Crystal & Space group & Functional & Result \\
\hline
tetragonal Sc$_{2}$Eu$_{2}$Ge$_{2}$O & #139 & r2SCAN & interband ε2 (3 eV) 9.2; interband ε2 (5 eV) 6.4 \\
MgRh3In2 & Cmmm & r2SCAN & interband ε2 (0.5 eV) 22; interband ε2 (0.75 eV) 20; interband ε2 (1 eV) 24; interband ε2 (1.25 eV) 26; interband ε2 (1.5 eV) 22; interband ε2 (2 eV) 19 \\
BaLaCoO4 & Cm & r2SCAN+U & interband ε2 (0.5 eV) 5.0; interband ε2 (0.75 eV) 3.2; interband ε2 (1 eV) 3.7; interband ε2 (1.25 eV) 3.3; interband ε2 (1.5 eV) 2.0; interband ε2 (2 eV) 2.0 \\
Y2FeSi & Amm2 & r2SCAN & interband ε2 (3 eV) 10; interband ε2 (5 eV) 6.9 \\